DFT results

Crystal, Space group, System, Theory, Result
AgZr2Al, P4/mmm, -, r2SCAN+rVV10, mean density of states in a window of roughly ±0.2 eV centred on EF 0.801 states/eV per atom; mean magnitude of the group velocity on the Fermi surface 3.630 10⁵ m/s
InMn2Rh3, No. 123, +0.8% uniaxial strain along [001], DFT-PBEsol, mean density of states in a window of roughly ±0.2 eV centred on EF 0.624 states/eV per atom; spin polarization near the Fermi level 76.30 %; max. atomic spin moment ms 3.421 Bohr magnetons; E_MAE (easy axis > 0) 0.097 meV/atom; magneto-crystalline anisotropy energy (MAE) per volume (positive values favour an easy axis) 1.079 MJ/m³; orbital moment m_orb of the most strongly magnetic element 0.028 Bohr magnetons
Sc4P3Se, Pm-3m, on the lattice of Sc4As3Se, TPSS, mean density of states in a window of roughly ±0.2 eV centred on EF 0.227 states/eV per atom
CoGaGe, F-43m, -, DFT-HSE06, mean density of states in a window of roughly ±0.2 eV centred on EF 0.439 states/eV per atom; mean magnitude of the group velocity on the Fermi surface 8.696 10⁵ m/s; G_VRH 45.20 GPa; polycrystalline Young's modulus (Hill) 122.7 GPa; elastic modulus C11 197.0 GPa; elastic modulus C12 116.3 GPa
CrB-type SiY, No. 63, "+1.6% uniaxial strain along [100], other dimensions held", r2SCAN+D3(BJ)-ATM, mean density of states in a window of roughly ±0.2 eV centred on EF 0.475 states/eV per atom; mean magnitude of the group velocity on the Fermi surface 4.789 10⁵ m/s; elastic strain energy 2.971 meV/atom; longitudinal stress in uniaxial tension (+) or compression (−) 2.743 GPa
Au4LaPd2, No. 139, -, DFT-HSE06, mean density of states in a window of roughly ±0.2 eV centred on EF 0.345 states/eV per atom
I2OOs, No. 71, -, DFT (LDA), mean density of states in a window of roughly ±0.2 eV centred on EF 0.381 states/eV per atom; mean magnitude of the group velocity on the Fermi surface 5.914 10⁵ m/s
IrNi3Sc2, No. 166, -, DFT-HSE06, mean density of states in a window of roughly ±0.2 eV centred on EF 0.572 states/eV per atom
C4Ti2VW(010) slab, No. 12, 7.5 Å film, HSEsol, mean density of states in a window of roughly ±0.2 eV centred on EF 0.277 states/eV per atom
AuGaLaSr, No. 216, -, DFT-PBEsol, mean density of states in a window of roughly ±0.2 eV centred on EF 0.710 states/eV per atom; mean magnitude of the group velocity on the Fermi surface 4.619 10⁵ m/s; G_VRH 22.60 GPa; polycrystalline Young's modulus (Hill) 59.51 GPa; elastic modulus C11 74.56 GPa; elastic modulus C12 43.90 GPa
Zr2TiAu, P4/mmm, -, DFT-r2SCAN, mean density of states in a window of roughly ±0.2 eV centred on EF 0.859 states/eV per atom; mean magnitude of the group velocity on the Fermi surface 2.623 10⁵ m/s
AuCaCuSi2, No. 119, -, SCAN, mean density of states in a window of roughly ±0.2 eV centred on EF 0.275 states/eV per atom